Within DD-RSH-CAM, as a correction to r²SCAN+rVV10, the (010) facet of wurtzite-derived BeN2Si (atoms: as cut) is found to have a surface DD-RSH-CAM ionization potential of 7.41 eV and a surface DD-RSH-CAM electron affinity of -0.09 eV.